DFT results

In$_4$Ga$_2$Bi intermetallic [Cmmm, no. 65] was studied in r²SCAN, where its ε$_2$^inter(3 eV) equals 8.3 and its ε$_2$^inter(5 eV) equals 2.1.
lanthanum yttrium molybdenum nitride (LaYMo$_2$N$_6$) [Pm, no. 6] was studied in r²SCAN (remark: without LO-TO splitting), where its highest-frequency Γ mode without LO–TO splitting equals 944 1/cm.
Within r²SCAN shifted to the HSE06 gap, magnesium gallium oxide (MgGa$_2$O$_4$) [Cm, no. 8] is found to have an E$_{onset}$ (direct absorption, α = 1/μm) of 4.65 eV, a computed absorption onset energy minus bandgap of 0.19 eV, an E$_{onset}$ (direct absorption, α = 10/μm) of 5.56 eV, a direct contribution to the absorption coefficient at 589 nm of 0.00 per μm and an ideal solar conversion efficiency of a 0.5 micron thick PV cell without phonon-assisted absorption of 0.0 %.
Within r²SCAN+rVV10, AlGeTe$_3$ [R$\bar{3}$, no. 148] is found to have a modulus of rigidity (G) of 18 GPa and an E of 45 GPa.
Within r²SCAN+rVV10, a 2D slab of GeAs$_2$Te$_4$ [R$\bar{3}$m, no. 166] (1L) is found to have a cleaving energy of 0.34 J/m2.
ErZnAsO [P4/nmm] was studied in PBEsol, with the gap widened to HSE06's (remark: 4f levels left out), where its high-frequency dielectric constant with the band gap corrected to the HSE06 value equals 9.4 and its total (electronic + ionic) dielectric constant with the gap shifted to that of HSE06 equals 30.3.
RuPtO4 [Cmmm] (at 6 GPa) was studied in optPBE-vdW, where its lowest zone-center optical phonon frequency (negative if imaginary) equals -66.20 1/cm.
The (12$\bar{3}$0) surface of tungsten telluride (WTe) [P6$_3$/m, no. 176] was studied in r²SCAN+rVV10, where its workfunction equals 5.02 eV.
FeNiGe2 [P6/mmm] (1 + 1 superlattice) was studied in optB86b-vdW, where its computed E$_g$ equals 0.00 eV.
Within r²SCAN, Hg$_3$SSe$_2$ [P3m1, no. 156] is found to have a lowest zone-center optical phonon frequency (negative if imaginary) of 15.60 1/cm.
Ta$_5$NbRu$_6$ intermetallic [Immm, no. 71] was studied in r²SCAN, where its ħω_p (intraband, unscreened) equals 3.77 eV, its lowest unscreened intraband plasma energy over electric-field directions equals 3.30 eV, its lowest plasmon energy ħω_pl equals 15.32 eV, its solar absorptance at zero transmittance equals 42 %, its luminous transmittance of a 10 nm thick film equals 14 % and its hyperbolic window width equals 0.00 eV.
Within r²SCAN, yttrium silver copper fluoride (YAg$_2$CuF$_8$) [P$\bar{1}$, no. 2] is found to have a V/N of 13.5 Å3/atom.
ruthenium bismuth oxide (Ru$_2$BiO$_6$) [P$\bar{3}$1m, no. 162] (+1% isotropic strain within the (0001) plane) was studied in PBEsol (remark: doubtful: the average over energy may be far from the value at the Fermi level itself, and can even change the other way), where its average DOS within approximately ±0.2 eV of the Fermi level equals 0.771 states/eV per atom.
Mg$_2$Al$_2$Se$_3$S$_2$ [P$\bar{3}$m1, no. 164] was studied in r²SCAN+rVV10, where its single-axis rms displacement u$_{rms}$ (Mg, 298 K) equals 0.110 Å, its single-axis rms displacement u$_{rms}$ (Al, 298 K) equals 0.100 Å, its single-axis rms displacement u$_{rms}$ (Se, 298 K) equals 0.097 Å and its single-axis rms displacement u$_{rms}$ (S, 298 K) equals 0.104 Å.
YScPdCu intermetallic [Amm2, no. 38] was studied in r²SCAN, where its V/N equals 20.1 Å3/atom.
CaMgCu intermetallic [P$\bar{6}$2m, no. 189] was studied in r²SCAN, where its density of electronic states at ε$_F$ equals 0.53 per eV per atom.